1. trigonal Ta10Ga6C in P-31m, trigonal: r²SCAN (remark: metallic, and in good metals electrons carry most of the heat) Pugh ratio (K/G) 1.77, compressional wave velocity 5.10 km/s, shear wave velocity 2.90 km/s, mean sound velocity v_m 3.22 km/s, Debye temperature θ_D 382 K, amorphous limit of the lattice thermal conductivity 0.96 W/m·K
2. triclinic Sr2Sn(Se4)(OH)6·6H2O in P-1, triclinic: r2SCAN+rVV10 Pugh ratio (K/G) 2.47, compressional wave velocity 3.99 km/s, shear wave velocity 2.05 km/s, mean sound velocity v_m 2.29 km/s, Debye temperature θ_D 306 K, amorphous limit of the lattice thermal conductivity 0.91 W/m·K
3. monoclinic Zr2TiTe4 in C2/m, monoclinic: r2SCAN+rVV10 (remark: metallic, and in good metals electrons carry most of the heat) Pugh ratio (K/G) 1.65, compressional wave velocity 4.01 km/s, shear wave velocity 2.32 km/s, mean sound velocity v_m 2.58 km/s, Debye temperature θ_D 258 K, amorphous limit of the lattice thermal conductivity 0.54 W/m·K
4. tetragonal GdFe4Al8 in I4/mmm, tetragonal: r²SCAN (remark: metallic, and in good metals electrons carry most of the heat) Pugh ratio (K/G) 1.32, compressional wave velocity 6.76 km/s, shear wave velocity 4.14 km/s, mean sound velocity v_m 4.57 km/s, Debye temperature θ_D 556 K, amorphous limit of the lattice thermal conductivity 1.4 W/m·K
5. orthorhombic Sc3OsC4 in Immm, orthorhombic: r²SCAN (remark: metallic, and in good metals electrons carry most of the heat) Pugh ratio (K/G) 1.60, compressional wave velocity 7.45 km/s, shear wave velocity 4.36 km/s, mean sound velocity v_m 4.83 km/s, Debye temperature θ_D 637 K, amorphous limit of the lattice thermal conductivity 1.8 W/m·K
6. tetragonal Cd2SnGeAs4 in I-42m, tetragonal: r2SCAN+rVV10 Pugh ratio (K/G) 2.34, compressional wave velocity 4.10 km/s, shear wave velocity 2.14 km/s, mean sound velocity v_m 2.39 km/s, Debye temperature θ_D 239 K, amorphous limit of the lattice thermal conductivity 0.53 W/m·K
7. cubic CaLaB12 in Fm-3m, cubic: r²SCAN (remark: metallic, and in good metals electrons carry most of the heat) Pugh ratio (K/G) 1.44, compressional wave velocity 9.50 km/s, shear wave velocity 5.71 km/s, mean sound velocity v_m 6.31 km/s, Debye temperature θ_D 868 K, amorphous limit of the lattice thermal conductivity 2.5 W/m·K
8. Sr4S3 in R-3m: r2SCAN+rVV10 (remark: metallic, and in good metals electrons carry most of the heat) Pugh ratio (K/G) 1.88, compressional wave velocity 4.47 km/s, shear wave velocity 2.49 km/s, mean sound velocity v_m 2.77 km/s, Debye temperature θ_D 262 K, amorphous limit of the lattice thermal conductivity 0.53 W/m·K